Simulation summary

We ran r2SCAN with spin-orbit coupling on Ca1 P1 Tl1 (No. 194) and found that its inversion energy by r2SCAN (negative if inverted) is -1.37 eV.
When BaPb2As2 (R-3m) is calculated with r2SCAN with spin-orbit coupling, the inversion energy by r2SCAN (negative if inverted) is -0.21 eV.
When Ba1 Li2 Pb1 (No. 59) is calculated with r2SCAN with spin-orbit coupling, the inversion energy by r2SCAN (negative if inverted) is 0.45 eV.
When CaBi2Te4 (R-3m) is calculated with r2SCAN with spin-orbit coupling, the inversion energy by r2SCAN (negative if inverted) is -0.08 eV.
When Cr1 Sb1 Sr1 (No. 129) (spins: c) is calculated with r2SCAN with spin-orbit coupling, the inversion energy by r2SCAN (negative if inverted) is 0.22 eV.
When Ga1 Os2 V1 (No. 225) is calculated with r2SCAN with spin-orbit coupling, the inversion energy by r2SCAN (negative if inverted) is -0.40 eV.
We ran r2SCAN with spin-orbit coupling on Sb4 Se1 Te2 (No. 166) and found that its inversion energy by r2SCAN (negative if inverted) is -1.03 eV.
When thallium monosulfide (No. 166) is calculated with r2SCAN with spin-orbit coupling, the inversion energy by r2SCAN (negative if inverted) is 0.38 eV.